{"compound": "Ac2PmTl3Se6", "space_group": "C2/m", "method": "r2SCAN+rVV10", "remark": "4f levels left out", "E_hull [meV/atom]": 25, "ρ [g/cc]": 7.18, "SOC-corrected formation energy [eV atom⁻¹]": -1.578}
{"compound": "NiP4O11", "space_group": "P-1", "method": "r2SCAN+U", "E_hull [meV/atom]": 6, "ρ [g/cc]": 3.04}
{"compound": "NbTiRbO5", "space_group": "Pnma", "method": "r²SCAN", "E_hull [meV/atom]": 0.0, "crystal binding energy relative to isolated atoms [eV atom⁻¹]": 6.24, "ρ [g/cc]": 4.35}
{"compound": "Au2BaBr8", "space_group": "I422", "method": "r2SCAN+rVV10", "E_hull [meV/atom]": 25, "crystal binding energy relative to isolated atoms [eV atom⁻¹]": 2.77, "ρ [g/cc]": 5.37, "SOC-corrected formation energy [eV atom⁻¹]": -0.798}
{"compound": "Al2RaBr8", "space_group": "P2/c", "method": "r2SCAN+rVV10", "E_hull [meV/atom]": 0.0, "crystal binding energy relative to isolated atoms [eV atom⁻¹]": 3.53, "ρ [g/cc]": 3.88, "SOC-corrected formation energy [eV atom⁻¹]": -1.612}
{"compound": "RbKThCl6", "space_group": "P-31c", "method": "r2SCAN+rVV10", "E_hull [meV/atom]": 71, "crystal binding energy relative to isolated atoms [eV atom⁻¹]": 4.23, "ρ [g/cc]": 2.93, "SOC-corrected formation energy [eV atom⁻¹]": -2.452}
{"compound": "NpPdCaO6", "space_group": "P-31c", "method": "r²SCAN", "E_hull [meV/atom]": 31, "crystal binding energy relative to isolated atoms [eV atom⁻¹]": 5.35, "ρ [g/cc]": 6.45, "SOC-corrected formation energy [eV atom⁻¹]": -2.323}
{"compound": "NiRaIO6", "space_group": "P312", "method": "r²SCAN", "E_hull [meV/atom]": 0.0, "crystal binding energy relative to isolated atoms [eV atom⁻¹]": 3.98, "ρ [g/cc]": 6.17, "SOC-corrected formation energy [eV atom⁻¹]": -1.259}
{"compound": "MnNpO6H2", "space_group": "P-1", "method": "r2SCAN+U", "E_hull [meV/atom]": 100, "ρ [g/cc]": 5.97}
{"compound": "SnPbBr4", "space_group": "P2/m", "method": "r2SCAN+rVV10", "E_hull [meV/atom]": 48, "crystal binding energy relative to isolated atoms [eV atom⁻¹]": 2.98, "ρ [g/cc]": 5.19, "SOC-corrected formation energy [eV atom⁻¹]": -0.843}
{"compound": "C8H7IO", "space_group": "Cc", "method": "r2SCAN+rVV10", "E_hull [meV/atom]": 192, "crystal binding energy relative to isolated atoms [eV atom⁻¹]": 4.94, "ρ [g/cc]": 2.16, "SOC-corrected formation energy [eV atom⁻¹]": -0.094}
{"compound": "Cd3AsI3", "space_group": "Pm", "method": "r2SCAN+rVV10", "E_hull [meV/atom]": 15, "crystal binding energy relative to isolated atoms [eV atom⁻¹]": 2.13, "ρ [g/cc]": 5.13, "SOC-corrected formation energy [eV atom⁻¹]": -0.491}
{"compound": "Cs8As2Te", "space_group": "Immm", "method": "r2SCAN+rVV10", "E_hull [meV/atom]": 0.0, "crystal binding energy relative to isolated atoms [eV atom⁻¹]": 2.04, "ρ [g/cc]": 4.49, "SOC-corrected formation energy [eV atom⁻¹]": -0.688}
{"compound": "YPrCl3", "space_group": "C2/m", "method": "r2SCAN+rVV10", "remark": "4f levels left out", "E_hull [meV/atom]": 4, "ρ [g/cc]": 4.08}
{"compound": "C13H10Cl2O3S", "space_group": "P-1", "method": "r2SCAN+rVV10", "E_hull [meV/atom]": 261, "crystal binding energy relative to isolated atoms [eV atom⁻¹]": 4.96, "ρ [g/cc]": 1.66}
{"compound": "C16H12Cl2HgN4O2", "space_group": "P-1", "method": "r2SCAN+rVV10", "E_hull [meV/atom]": 230, "crystal binding energy relative to isolated atoms [eV atom⁻¹]": 5.04, "ρ [g/cc]": 2.36, "SOC-corrected formation energy [eV atom⁻¹]": -0.184}
{"compound": "TlLiIBr", "space_group": "P6_3mc", "method": "r2SCAN+rVV10", "E_hull [meV/atom]": 98, "crystal binding energy relative to isolated atoms [eV atom⁻¹]": 2.86, "ρ [g/cc]": 5.01, "SOC-corrected formation energy [eV atom⁻¹]": -1.085}
{"compound": "CsNpO2(CO3)", "space_group": "P63/mmc", "method": "r2SCAN+U", "E_hull [meV/atom]": 0.0, "ρ [g/cc]": 5.54}
{"compound": "scheelite-type ErLiF4", "method": "r²SCAN", "remark": "4f levels left out", "E_hull [meV/atom]": 0.0, "ρ [g/cc]": 6.01, "experiment": "density 5.86 g/cm³ (scheelite, from lattice constants)"}
{"compound": "Y(TeO3)Br", "space_group": "Pnma", "method": "r²SCAN", "E_hull [meV/atom]": 0.0, "crystal binding energy relative to isolated atoms [eV atom⁻¹]": 4.95, "ρ [g/cc]": 4.68, "SOC-corrected formation energy [eV atom⁻¹]": -2.234}
{"compound": "RuKCs2O4", "space_group": "I-4", "method": "r²SCAN", "E_hull [meV/atom]": 37, "crystal binding energy relative to isolated atoms [eV atom⁻¹]": 3.91, "ρ [g/cc]": 4.39}
{"compound": "Ca3As2F", "space_group": "C2/c", "method": "r²SCAN", "E_hull [meV/atom]": 66, "crystal binding energy relative to isolated atoms [eV atom⁻¹]": 4.16, "ρ [g/cc]": 3.38}
{"compound": "VO", "space_group": "Pmmn", "method": "r2SCAN+U", "E_hull [meV/atom]": 0.0, "ρ [g/cc]": 5.55, "experiment": "VO (rock-salt, Fm-3m): density 5.758 g/cm³ (287 K)"}
{"compound": "Be3Zn4Si3O12S", "space_group": "P-43n", "method": "r²SCAN", "E_hull [meV/atom]": 0.0, "crystal binding energy relative to isolated atoms [eV atom⁻¹]": 5.49, "ρ [g/cc]": 3.73, "experiment": "density 3.72 g/cm³ (genthelvite, calculated from X-ray cell)"}
{"compound": "TiZrSr2O6", "space_group": "Fm-3m", "method": "r²SCAN", "E_hull [meV/atom]": 27, "crystal binding energy relative to isolated atoms [eV atom⁻¹]": 6.60, "ρ [g/cc]": 5.23}
{"compound": "BiLa3S6", "space_group": "Cmc2_1", "method": "r2SCAN+rVV10", "E_hull [meV/atom]": 52, "crystal binding energy relative to isolated atoms [eV atom⁻¹]": 5.34, "ρ [g/cc]": 4.98, "SOC-corrected formation energy [eV atom⁻¹]": -1.941}
{"compound": "Mn2CrV3(PO4)6", "space_group": "P1", "method": "r2SCAN+U", "E_hull [meV/atom]": 1, "ρ [g/cc]": 3.37}
{"compound": "LaPS4", "space_group": "P21/m", "method": "r2SCAN+rVV10", "E_hull [meV/atom]": 76, "crystal binding energy relative to isolated atoms [eV atom⁻¹]": 4.60, "ρ [g/cc]": 3.34}
{"compound": "Pu2AgK2S6", "space_group": "C2/m", "method": "r2SCAN+rVV10", "E_hull [meV/atom]": 115, "crystal binding energy relative to isolated atoms [eV atom⁻¹]": 4.20, "ρ [g/cc]": 4.80, "SOC-corrected formation energy [eV atom⁻¹]": -1.398}
{"compound": "PbNa2O3", "space_group": "C2/m", "method": "r²SCAN", "E_hull [meV/atom]": 0.0, "crystal binding energy relative to isolated atoms [eV atom⁻¹]": 3.74, "ρ [g/cc]": 6.41, "SOC-corrected formation energy [eV atom⁻¹]": -1.454, "experiment": "PbNa2O3 (phase not stated): formation enthalpy -205 kcal/mol (298 K)"}
{"compound": "Bi2Mg2Ba", "space_group": "I4/mmm", "method": "r2SCAN+rVV10", "E_hull [meV/atom]": 21, "crystal binding energy relative to isolated atoms [eV atom⁻¹]": 2.96, "ρ [g/cc]": 6.26, "SOC-corrected formation energy [eV atom⁻¹]": -0.744, "experiment": "Bi2Mg2Ba (Al2CaSi2 type, P-3m1): density 5.95 g/cm³ (X-ray density)"}
{"compound": "W3ZrFr2O12", "space_group": "C2", "method": "r²SCAN", "E_hull [meV/atom]": 0.0, "ρ [g/cc]": 7.31, "SOC-corrected formation energy [eV atom⁻¹]": -2.615}